[PET-OMat-S (machine-learned potential)] HfMo₂N [Cmmm, #65] (remark: without LO-TO splitting): maximum zone-center phonon frequency (no LO-TO splitting) = 550 1/cm